[r2SCAN] Al5Ti (Cmmm, No. 65): bare Drude plasma energy = 5.03 eV, smallest principal value of unscreened ħω_p = 4.23 eV, lowest volume plasmon energy Ep = 16.42 eV, −ε′/ε″ (633 nm) = 0.05, solar absorptance αs (opaque) = 33 %, light transmittance τv of a 10 nm layer = 12 %
[RS-DDH] Cd2MgS3 (P-3m1, No. 164), ε_biax = +1.5% in the (0001) plane: calculated band gap = 1.96 eV
[r2SCAN with HSE06 band edges] OPYZn (R-3m, No. 166), Zn vacancy defect, under the most favorable growth conditions for the defect: charge-state 0 formation energy (EF at the VB maximum) = 2.14 eV, charge-state -1 formation energy (EF at the VB maximum) = 2.16 eV, charge-state -2 formation energy (EF at the VB maximum) = 2.25 eV
[AM05] CaFeO4 (I41/a, No. 88): maximum local spin moment = 1.136 μ_B
[HSE06] Ba0.35Sr0.65MoO4 (I41/a, No. 88), disordered solid solution: calculated electronic band gap Eg with SOC included = 5.35 eV, calculated band-gap bowing = 0.09 eV
[r2SCAN] Ga2Hf3N2V (P3m1, No. 156): elastic constant C11 = 294 GPa, elastic constant C12 = 91.4 GPa, elastic constant C13 = 110 GPa, elastic constant C33 = 264 GPa, elastic constant C44 = 126 GPa, elastic constant C14 = 4.6 GPa
[LDA] WPdNi (Cmcm): calculated band gap = 0.00 eV
[r2SCAN] alpha-Al2O3 (R-3c), C on Al's site next to La on Al's site: trap level Et − Ev (+/2+) = 0.53 eV, trap level Et − Ev (0/+) = 3.61 eV, trap level Et − Ev (−/0) = 4.22 eV, trap level Et − Ev (2−/−) = 4.97 eV
[HSE06 with spin-orbit coupling where it matters, at 300 K] O4Sb2Sr (C2/m, No. 12), carriers: electrons: HSE06 electron DOS mass = 2.07 m₀
[r2SCAN+rVV10] MnSb2Se5 (R-3m): enthalpy of formation = -0.37 eV per atom
[MACE-MPA-0 (machine-learned potential)] CaO6Sb2Sn (R3, No. 146): bulk modulus K = 42 GPa
[r2SCAN] AuGa3Y (I-4m2, No. 119): bulk resistivity times mean free path along the axis where the product is largest = 33.3 ×10⁻¹⁶ Ω m²
[HSE06 + SOC] zinc-blende AlAs, electron carriers: S at carrier concentration 1e+18 cm⁻³ and T = 300 K = -455 μV/K, S at carrier concentration 1e+19 cm⁻³ and T = 300 K = -261 μV/K, S at carrier concentration 1e+20 cm⁻³ and T = 300 K = -97 μV/K, S at carrier concentration 1e+21 cm⁻³ and T = 300 K = -28 μV/K
[r2SCAN] Mo2PtRh6 (Fmmm, No. 69): lightness (L*) = 88, CIELAB a* = 0.00, b* (CIELAB color) = 0.00, CIELAB chroma = 0.00
[HSE06] Ge9C (I-4): D_calc = 5.482 g cm⁻³, average nearest-neighbor distance ⟨dNN⟩ = 2.230 angstrom, a = 8.593 angstrom, unit-cell edge length c = 5.462 angstrom, mean distance between the carbon site and the 4 closest atoms = 2.030 angstrom
[a dielectric-dependent hybrid + SOC] YAl0.25Lu0.75O3/Sr0.5Pb0.5TiO3 on NdScO3(001) (remark: this method failed a lab check: barrier for electrons): band offset CBM(Sr0.5Pb0.5TiO3) − CBM(YAl0.25Lu0.75O3) = -2.980 eV
[r2SCAN] Ge4Ir3La2Ti (P-4m2, No. 115): imaginary part of the interband dielectric function at 0.5 eV = 54, imaginary part of the interband dielectric function at 0.75 eV = 35, imaginary part of the interband dielectric function at 1 eV = 25, imaginary part of the interband dielectric function at 1.25 eV = 21, imaginary part of the interband dielectric function at 1.5 eV = 25, imaginary part of the interband dielectric function at 2 eV = 15
[r2SCAN+rVV10] Ag2Cl9K3Sn (P-3m1, No. 164): imaginary part of the interband dielectric function at 0.5 eV = 0.76, imaginary part of the interband dielectric function at 0.75 eV = 0.80, imaginary part of the interband dielectric function at 1 eV = 0.87, imaginary part of the interband dielectric function at 1.25 eV = 1.0, imaginary part of the interband dielectric function at 1.5 eV = 1.4, imaginary part of the interband dielectric function at 2 eV = 1.3
[r2SCAN+rVV10] CsRbSe3Sn (C2/m, No. 12): cesium electric field gradient (Vzz) = 5.69 ×10²¹ V/m², Cs quadrupolar asymmetry parameter ηQ = 0.09, size of the Cs NMR quadrupolar coupling CQ = 0.472 MHz, position of the highest-frequency peak in the cesium NQR spectrum = 0.101 MHz, rubidium electric field gradient (Vzz) = 1.58 ×10²¹ V/m², Rb quadrupolar asymmetry parameter ηQ = 0.85
[HSE06] FeNaO4Pb (Pmc21, No. 26): calculated band gap = 2.04 eV
[DD-RSH-CAM with spin-orbit coupling] MgHfO3 (R3c): calculated Eg^dir − Eg (DD-RSH-CAM) = 0.00 eV
[r2SCAN] YGa2 on c-BN(001): interfacial energy = 4.06 J/m2
[PET-OMat-S (machine-learned potential)] Cu7La3Pd2 (R-3m, No. 166): lowest zone-center optical phonon frequency (negative if imaginary) = 49.30 cm-1
[r2SCAN] CaP2 (P21/c, No. 14): average volume per atom = 22.1 Å³ per atom
[r2SCAN+U+rVV10] Cl4MnNi (P2/m, No. 10): mh* along a = 2.1 m₀, effective mass of holes in the b direction = 2.5 m₀
[r2SCAN] EuINa2O6 (P21/c, No. 14): magnitude of the Eu spin magnetic moment with spin-orbit coupling = 5.90 μ_B, total spin mag. moment incl. SO coupling = 5.98 μB per formula unit
[r2SCAN] AlFePd14 (P4/mmm, No. 123): m(Fe) = 3.59 μ_B
[vdW-DF2] CoIn2S4 (I-4, No. 82): calculated band gap = 0.49 eV
[LDA] MoTe4V (P-6m2, No. 187), ε_[1-100] = -4.5%, uniaxial: magnetic moment per atom = 0.16 μB/atom
[r2SCAN+U] Li4NiCo3(PO4)4 (Pm): nickel electric field gradient (Vzz) = -0.98 ×10²¹ V/m², Ni quadrupolar asymmetry parameter ηQ = 0.14, size of the Ni NMR quadrupolar coupling CQ = 3.83 MHz, position of the highest-frequency peak in the nickel NQR spectrum = 1.92 MHz
[r2SCAN+rVV10] film of Zr3Si(110) on cubic gallium nitride (110) (remark: this method failed a lab check: work of separation): work of separation (WoS) = 3.24 J/m2
[r2SCAN+rVV10 shifted to the HSE06 gap] Cs2MnS4Ti (Fddd, No. 70): refractive index n (λ → ∞) = 2.04, optical dielectric constant = 4.18, real refractive index (589 nm) = 2.15, optical birefringence (λ → ∞) = 0.204, birefringence (λ = 589 nm) = 0.246, direct absorption onset at α = 1 μm⁻¹ = 2.79 eV